First-principles data

At the r2SCAN+rVV10 shifted to the HSE06 gap level, Cs2TaSI5 (space group I4mm) shows a theoretical absorption onset relative to the band gap of 0.43 eV, a lowest photon energy with direct absorption coefficient α<sub>dir</sub> ≥ 10 μm⁻¹ of 2.65 eV, a direct absorption coefficient at 589 nm of 0.71 per μm and a photovoltaic efficiency limit of a 0.5 μm film from direct optical transitions of 16.8 %.

According to r2SCAN shifted to the HSE06 gap, KNaCuP (space group P21/m) has a theoretical absorption onset relative to the band gap of 0.48 eV, a lowest photon energy with direct absorption coefficient α<sub>dir</sub> ≥ 10 μm⁻¹ of 2.10 eV and a photovoltaic efficiency limit of a 0.5 μm film from direct optical transitions of 16.3 %.

According to r2SCAN shifted to the HSE06 gap + SOC, Ba2Pb (space group Pnma) has a theoretical absorption onset relative to the band gap of 0.07 eV, a lowest photon energy with direct absorption coefficient α<sub>dir</sub> ≥ 10 μm⁻¹ of 1.01 eV, a direct absorption coefficient at 589 nm of 55 per μm and a photovoltaic efficiency limit of a 0.5 μm film from direct optical transitions of 3.4 %.

At the r2SCAN+rVV10 shifted to the HSE06 gap level, monoclinic NbKS<sub>3</sub> (space group P2<sub>1</sub>/m) shows a theoretical absorption onset relative to the band gap of 0.11 eV, a lowest photon energy with direct absorption coefficient α<sub>dir</sub> ≥ 10 μm⁻¹ of 1.69 eV, a direct absorption coefficient at 589 nm of 19 per μm and a photovoltaic efficiency limit of a 0.5 μm film from direct optical transitions of 28.9 %.

At the r2SCAN+rVV10 shifted to the HSE06 gap level, monoclinic PaZnBr<sub>6</sub> (space group C2/m) shows a theoretical absorption onset relative to the band gap of 1.69 eV, a lowest photon energy with direct absorption coefficient α<sub>dir</sub> ≥ 10 μm⁻¹ of 5.30 eV, a direct absorption coefficient at 589 nm of 0.00 per μm and a photovoltaic efficiency limit of a 0.5 μm film from direct optical transitions of 1.3 %.

At the r2SCAN shifted to the HSE06 gap level, tetragonal Zn<sub>2</sub>GeSiP<sub>4</sub> (space group I-4) shows a theoretical absorption onset relative to the band gap of 0.77 eV, a lowest photon energy with direct absorption coefficient α<sub>dir</sub> ≥ 10 μm⁻¹ of 3.01 eV, a direct absorption coefficient at 589 nm of 0.016 per μm and a photovoltaic efficiency limit of a 0.5 μm film from direct optical transitions of 9.1 %.

At the r2SCAN shifted to the HSE06 gap level, rhombohedral In<sub>3</sub>O<sub>3</sub>N (space group R-3m) shows a theoretical absorption onset relative to the band gap of 0.98 eV, a lowest photon energy with direct absorption coefficient α<sub>dir</sub> ≥ 10 μm⁻¹ of 3.16 eV, a direct absorption coefficient at 589 nm of 0.21 per μm and a photovoltaic efficiency limit of a 0.5 μm film from direct optical transitions of 10.2 %.

According to r2SCAN shifted to the HSE06 gap, NaU3O5S3 (space group P-62m) has a theoretical absorption onset relative to the band gap of 0.20 eV, a lowest photon energy with direct absorption coefficient α<sub>dir</sub> ≥ 10 μm⁻¹ of 2.17 eV and a photovoltaic efficiency limit of a 0.5 μm film from direct optical transitions of 21.1 %.

According to r2SCAN+rVV10 shifted to the HSE06 gap, rhombohedral LaSrSbTe (space group R3m) has a theoretical absorption onset relative to the band gap of 0.56 eV, a lowest photon energy with direct absorption coefficient α<sub>dir</sub> ≥ 10 μm⁻¹ of 1.73 eV, a direct absorption coefficient at 589 nm of 19 per μm and a photovoltaic efficiency limit of a 0.5 μm film from direct optical transitions of 16.7 %.

At the r2SCAN shifted to the HSE06 gap level, trigonal Pu<sub>2</sub>AgRb<sub>3</sub>O<sub>9</sub> (space group P-3m1) shows a theoretical absorption onset relative to the band gap of 0.05 eV, a lowest photon energy with direct absorption coefficient α<sub>dir</sub> ≥ 10 μm⁻¹ of 2.48 eV, a direct absorption coefficient at 589 nm of 0.00 per μm and a photovoltaic efficiency limit of a 0.5 μm film from direct optical transitions of 16.1 %.

According to r2SCAN shifted to the HSE06 gap, rhombohedral Np<sub>3</sub>AgLi<sub>2</sub>S<sub>8</sub> (space group R3m) has a theoretical absorption onset relative to the band gap of 0.20 eV, a lowest photon energy with direct absorption coefficient α<sub>dir</sub> ≥ 10 μm⁻¹ of 1.47 eV, a direct absorption coefficient at 589 nm of 12 per μm and a photovoltaic efficiency limit of a 0.5 μm film from direct optical transitions of 26.0 %.

At the r2SCAN shifted to the HSE06 gap level, Ag2OF2 (space group C2/m) shows a theoretical absorption onset relative to the band gap of 0.21 eV, a lowest photon energy with direct absorption coefficient α<sub>dir</sub> ≥ 10 μm⁻¹ of 2.12 eV, a direct absorption coefficient at 589 nm of 8.2 per μm and a photovoltaic efficiency limit of a 0.5 μm film from direct optical transitions of 24.6 %.